| Compound | Symmetry | Method | Result |
|---|---|---|---|
| CaHgFe4O8 | R3m | PBE | unit-cell volume (hexagonal axes, Z = 3) 503.1 Å³; volume per atom 11.98 Å³ |
| Ti2Ni2Pd | C2/m | SOGGA11 | unit-cell volume (Z = 2) 144.5 Å³ |
| ReNi5 | Cmmm | HSE06 | unit-cell volume (12 atoms) 132.6 Å³; volume per atom 11.05 Å³ |
| Sr4SeBr6 | P42/nmc | r2SCAN+rVV10 | unit-cell volume (Z = 2) 761.0 Å³ |
| Ba2Ag2Te3 | R-3m | SCAN | unit-cell volume (hexagonal axes) 726.0 Å³; number of atoms in the cell 21; volume per atom 34.57 Å³ |
| ZrTi2Mo | P4/mmm | MS1 | unit-cell volume (Z = 1) 72.34 Å³ |
| LiWO3(OH)·H2O | P21 | r2SCAN+rVV10 | unit-cell volume 183.2 Å³; number of formula units Z 2 |
| BaScSiF | P4/nmm | PET-MAD-S 1.6 (machine-learned potential) | unit-cell volume 203.9 Å³; number of formula units Z 2 |
| CaMgAg5 | I-4m2 | r2SCAN | unit-cell volume (Z = 2) 276.8 Å³ |
| Ge4SnS3Se2 | Imm2 | HSE06 | unit-cell volume 455.8 Å³; number of atoms in the cell 20 |
| Pt3Cd | Pm-3m | PBE | unit-cell volume 65.64 Å³; number of atoms in the cell 4 |
| γ-cesium lead bromide | - | PET-OMAD-S (machine-learned potential) | unit-cell volume 732.2 Å³; number of atoms in the cell 20 |
| ScLiSe2 | R3m | optB88-vdW | unit-cell volume (hexagonal axes) 274.2 Å³; number of atoms in the cell 12 |
| MnCr2TiSe6 | R3 | PBEsol | unit-cell volume (hexagonal axes, 30 atoms) 566.0 Å³ |
| YScSn | I4/mmm | PET-OMat-S (machine-learned potential) | unit-cell volume 320.3 Å³; number of formula units Z 4 |
| CoTeS | Pmn21 | MACE-MPA-0 (machine-learned potential) | unit-cell volume 105.0 Å³; number of atoms in the cell 6 |